When Mg3Si2 in P43212 is calculated with DFT-r2SCAN, the electronic density of states at the Fermi level N(E_F) is 0.26 per eV per atom.

We ran DFT-r2SCAN on Ga2Pd in Cmce, No. 64 and found that its electronic density of states at the Fermi level N(E_F) is 0.31 per eV per atom.

We ran DFT-r2SCAN on TiZr4Sc3 in Pmm2, No. 25 and found that its electronic density of states at the Fermi level N(E_F) is 1.08 per eV per atom.

We ran DFT-r2SCAN on Ir3Ru2 in P21/m, No. 11 and found that its electronic density of states at the Fermi level N(E_F) is 0.97 per eV per atom.

When TaZrS4 in C2/m, No. 12 is calculated with r2SCAN+rVV10, the electronic density of states at the Fermi level N(E_F) is 0.36 per eV per atom.

When SmCu2In in Fm-3m is calculated with DFT-r2SCAN, the electronic density of states at the Fermi level N(E_F) is 0.32 per eV per atom.

When Cu2HgSnS4 in I-42m is calculated with DFT-r2SCAN, the electronic density of states at the Fermi level N(E_F) is 0.003 per eV per atom.

When Pt8Al21 in I41/a is calculated with DFT-r2SCAN, the electronic density of states at the Fermi level N(E_F) is 0.21 per eV per atom.

When ordered Ni3Sn0.25Ge0.75 in P4/mmm, No. 123 is calculated with DFT-r2SCAN, the electronic density of states at the Fermi level N(E_F) is 0.44 per eV per atom.

We ran DFT-r2SCAN on In4IrRhY2 in Amm2, No. 38 and found that its electronic density of states at the Fermi level N(E_F) is 0.55 per eV per atom.

When Y3Sc2Ge3 in P63/mcm is calculated with DFT-r2SCAN, the electronic density of states at the Fermi level N(E_F) is 0.48 per eV per atom.

When Pt2PaLaGe2 in P-3m1, No. 164 is calculated with DFT-r2SCAN, the electronic density of states at the Fermi level N(E_F) is 0.35 per eV per atom.

When PdAg5Te6 in C2/m, No. 12 is calculated with r2SCAN+rVV10, the electronic density of states at the Fermi level N(E_F) is 0.49 per eV per atom.

We ran DFT-r2SCAN on InPt5Sb in P4/mmm, No. 123 and found that its electronic density of states at the Fermi level N(E_F) is 0.18 per eV per atom.

We ran DFT-r2SCAN on InAgLa6 in I4/mmm, No. 139 and found that its electronic density of states at the Fermi level N(E_F) is 0.99 per eV per atom.

When InZn5Ni6 in Immm, No. 71 is calculated with DFT-r2SCAN, the electronic density of states at the Fermi level N(E_F) is 0.30 per eV per atom.

When TiZr4ScSi4 in P4/m, No. 83 is calculated with DFT-r2SCAN, the electronic density of states at the Fermi level N(E_F) is 0.56 per eV per atom.

When InNi3Y3 in Cmcm, No. 63 is calculated with DFT-r2SCAN, the electronic density of states at the Fermi level N(E_F) is 0.74 per eV per atom.

We ran DFT-r2SCAN on Ag7SrF12 in Cm, No. 8 and found that its electronic density of states at the Fermi level N(E_F) is 0.094 per eV per atom.

When Co10NbB3 in Fm-3m, No. 225 is calculated with DFT-r2SCAN, the electronic density of states at the Fermi level N(E_F) is 0.36 per eV per atom.

When Y4ZnC2S in P-6m2 is calculated with DFT-r2SCAN, the electronic density of states at the Fermi level N(E_F) is 0.13 per eV per atom.

We ran DFT-r2SCAN on EuFe2P2 in I4/mmm and found that its electronic density of states at the Fermi level N(E_F) is 0.25 per eV per atom.

We ran DFT-r2SCAN on Mo4Sc2Si5 in Ibam, No. 72 and found that its electronic density of states at the Fermi level N(E_F) is 0.46 per eV per atom.

When SnMg2N in P63/mmc, No. 194 is calculated with DFT-r2SCAN, the electronic density of states at the Fermi level N(E_F) is 0.24 per eV per atom.

We ran DFT-r2SCAN on CsCo2As2 in I4/mmm and found that its electronic density of states at the Fermi level N(E_F) is 0.35 per eV per atom.

We ran DFT-r2SCAN on Rh4Mg3Si in I4/mmm, No. 139 and found that its electronic density of states at the Fermi level N(E_F) is 0.31 per eV per atom.

When Zn3AuAgCu in P21/m, No. 11 is calculated with DFT-r2SCAN, the electronic density of states at the Fermi level N(E_F) is 0.26 per eV per atom.

We ran DFT-r2SCAN on PdCo4S8 in C2/m, No. 12 and found that its electronic density of states at the Fermi level N(E_F) is 0.24 per eV per atom.

When Nb2S3 in P21/m, No. 11 is calculated with DFT-r2SCAN, the electronic density of states at the Fermi level N(E_F) is 0.43 per eV per atom.

When PtAgSn2 in P-3m1 is calculated with DFT-r2SCAN, the electronic density of states at the Fermi level N(E_F) is 0.36 per eV per atom.

When Sn2NbTi5 in I4/mmm, No. 139 is calculated with DFT-r2SCAN, the electronic density of states at the Fermi level N(E_F) is 0.71 per eV per atom.

When VMgB3 in Cmcm, No. 63 is calculated with DFT-r2SCAN, the electronic density of states at the Fermi level N(E_F) is 0.15 per eV per atom.